Simulation summary

We ran r²SCAN on Ca₁₂Pd₆Bi (Im-3, #204) and found that its convex hull distance ΔE_hull is 82 meV per atom, its crystal binding energy relative to isolated atoms is 3.30 eV/atom, its electronic density of states at the Fermi level N(EF) is 0.51 per eV per atom, its Sommerfeld parameter γ from the bare DOS at EF is 22.8 mJ/(mol K²), its mass density is 4.04 g/cc and its heat of formation with spin-orbit effects included is -0.557 eV/atom. We ran r²SCAN on LaOTeSe₂ (P4/nmm, #129) and found that its Cv (T = 50 K) is 47.0 J/(mol K), its Cv (T = 100 K) is 83.0 J/(mol K), its Cv (T = 200 K) is 108.5 J/(mol K), its Cv (T = 298 K) is 116.5 J/(mol K), its Cv (T = 600 K) is 122.5 J/(mol K) and its Cv (T = 1000 K) is 124.0 J/(mol K). We ran PBEsol+DMFT on Nb₂RuCo₃(10-10) (P6₃/mmc, #194) (d_slab = 4.1 Å) and found that its γel is 36.396 mJ/(mol K²). We ran r²SCAN+U on Rb₂KCrF₆ (I4/m, #87) and found that its Cv (T = 50 K) is 76 J/(mol K), its Cv (T = 100 K) is 136 J/(mol K), its Cv (T = 200 K) is 195 J/(mol K), its Cv (T = 298 K) is 220 J/(mol K), its Cv (T = 600 K) is 241 J/(mol K) and its Cv (T = 1000 K) is 246 J/(mol K). When Sc₁₂Co₆Ru (Im-3, #204) is calculated with r²SCAN, the convex hull distance ΔE_hull is 128 meV per atom, the crystal binding energy relative to isolated atoms is 4.51 eV/atom, the electronic density of states at the Fermi level N(EF) is 0.82 per eV per atom, the Sommerfeld parameter γ from the bare DOS at EF is 36.7 mJ/(mol K²) and the mass density is 4.72 g/cc. We ran r²SCAN on Pd₃Cd (I4/mmm, #139) and found that its convex hull distance ΔE_hull is 0.0 meV per atom, its crystal binding energy relative to isolated atoms is 3.64 eV/atom, its electronic density of states at the Fermi level N(EF) is 0.54 per eV per atom, its Sommerfeld parameter γ from the bare DOS at EF is 5.12 mJ/(mol K²) and its mass density is 11.29 g/cc. When Mg₃FeSi₂O₈ (Pmc2₁, #26) is calculated with r²SCAN+U, the Cv (T = 50 K) is 15 J/(mol K), the Cv (T = 100 K) is 73 J/(mol K), the Cv (T = 200 K) is 178 J/(mol K), the Cv (T = 298 K) is 238 J/(mol K), the Cv (T = 600 K) is 311 J/(mol K) and the Cv (T = 1000 K) is 333 J/(mol K). When LaPd8P2 (C2/m) is calculated with r²SCAN, the convex hull distance ΔE_hull is 0.0 meV per atom, the crystal binding energy relative to isolated atoms is 4.65 eV/atom, the electronic density of states at the Fermi level N(EF) is 0.38 per eV per atom, the Sommerfeld parameter γ from the bare DOS at EF is 9.8 mJ/(mol K²) and the mass density is 9.77 g/cc. When Ti₄Co₂AgIn₄ (P2/m, #10) is calculated with PBEsol+DMFT, the γel is 22.34 mJ/(mol K²). When Rh₈SnSb₂ (Immm, #71) is calculated with r²SCAN, the convex hull distance ΔE_hull is 51 meV per atom, the crystal binding energy relative to isolated atoms is 4.97 eV/atom, the electronic density of states at the Fermi level N(EF) is 0.54 per eV per atom, the Sommerfeld parameter γ from the bare DOS at EF is 14.1 mJ/(mol K²), the mass density is 11.14 g/cc and the heat of formation with spin-orbit effects included is -0.253 eV/atom. When clinopyroxene magnesium metagermanate (MgGeO3) (C2/c, #15) is calculated with a learned potential, harmonic, on a structure that the potential relaxed and DFT didn't, the MLIP ratio of the top to the bottom of the first phonon gap (1 if gapless) is 1.02, the MLIP zero-point energy E_ZPE is 80.2 meV per atom and the vibrational entropy at 298 K by a learned potential is 75.5 J/(mol K). Measurements on MgGeO3 (phase not stated) find a standard entropy of 70.5 J/(mol K) (298 K). We ran r²SCAN on Ba₂Ir₂Sn₂N (C2/m, #12) and found that its convex hull distance ΔE_hull is 37 meV per atom, its crystal binding energy relative to isolated atoms is 4.85 eV/atom, its electronic density of states at the Fermi level N(EF) is 0.54 per eV per atom, its Sommerfeld parameter γ from the bare DOS at EF is 8.96 mJ/(mol K²), its mass density is 8.38 g/cc and its heat of formation with spin-orbit effects included is -0.609 eV/atom. We ran r²SCAN on Hf2Ta5Co6 (R-3m) and found that its convex hull distance ΔE_hull is 107 meV per atom, its crystal binding energy relative to isolated atoms is 6.38 eV/atom, its electronic density of states at the Fermi level N(EF) is 0.88 per eV per atom, its Sommerfeld parameter γ from the bare DOS at EF is 26.9 mJ/(mol K²), its mass density is 14.05 g/cc and its heat of formation with spin-orbit effects included is -0.164 eV/atom. We ran r²SCAN+U on LiCu₂MnCl₆ (C2/c, #15) and found that its convex hull distance ΔE_hull is 29 meV per atom, its electronic density of states at the Fermi level N(EF) is 0.19 per eV per atom, its Sommerfeld parameter γ from the bare DOS at EF is 4.5 mJ/(mol K²) and its mass density is 3.17 g/cc. When CaMnGe (P4/nmm, #129) is calculated with r²SCAN, the constant-pressure heat capacity at 300 K is 72.3 J/(mol K) and the heat capacity per unit mass at 300 K is 0.431 kJ/(kg K). We ran r²SCAN, quasi-harmonic to first order, at constant pressure, with the electrons' part, if any on PrRuO3 (Pnma) and found that its Cp(300 K) from r2SCAN is 102.5 J/(mol K). We ran PBEsol+DMFT on VIr₂(001) (I4₁/amd, #141) (d_slab = 11.5 Å) and found that its γel is 11.667 mJ/(mol K²). When NiTaO₄ (I-4m2, #119) is calculated with PBEsol+DMFT, the γel is 9.516 mJ/(mol K²). When ScMgZrAg (P4mm, #99) is calculated with r²SCAN, the convex hull distance ΔE_hull is 39 meV per atom, the crystal binding energy relative to isolated atoms is 3.69 eV/atom, the electronic density of states at the Fermi level N(EF) is 0.84 per eV per atom, the Sommerfeld parameter γ from the bare DOS at EF is 7.92 mJ/(mol K²) and the mass density is 5.26 g/cc. When Li2RhGa (F-43m) is calculated with PBEsol+DMFT, the γel is 3.148 mJ/(mol K²). We ran r²SCAN+U on delafossite platinum cobaltate (CoPtO2) and found that its Cv (T = 50 K) is 9.6 J/(mol K), its Cv (T = 100 K) is 25.6 J/(mol K), its Cv (T = 200 K) is 50.8 J/(mol K), its Cv (T = 298 K) is 68.8 J/(mol K), its Cv (T = 600 K) is 89.6 J/(mol K) and its Cv (T = 1000 K) is 96.0 J/(mol K). We ran r²SCAN on AgAl with 3/10 substitution of Al atoms by Ga and found that its ΔV/V on formation from the elements is -2.55 %, its energy of formation ΔEf is -0.00528 eV/atom and its E_hull (compound itself excluded from the hull) is 0.013 eV/atom. When Na₄Ce₃ThS₈ (R-3m, #166) is calculated with r²SCAN, the convex hull distance ΔE_hull is 24 meV per atom, the crystal binding energy relative to isolated atoms is 4.90 eV/atom, the electronic density of states at the Fermi level N(EF) is 0.60 per eV per atom, the Sommerfeld parameter γ from the bare DOS at EF is 22.6 mJ/(mol K²), the mass density is 4.21 g/cc and the heat of formation with spin-orbit effects included is -2.035 eV/atom. When ZnIn₂Sn (P4/mmm, #123) is calculated with r²SCAN, the convex hull distance ΔE_hull is 162 meV per atom, the crystal binding energy relative to isolated atoms is 2.23 eV/atom, the electronic density of states at the Fermi level N(EF) is 0.41 per eV per atom, the Sommerfeld parameter γ from the bare DOS at EF is 3.92 mJ/(mol K²), the mass density is 7.20 g/cc and the heat of formation with spin-orbit effects included is 0.155 eV/atom.